Calculated properties

In in Im-3m by DFT (LDA) → unit cell volume 49.64 Å³, number of atoms in the cell 2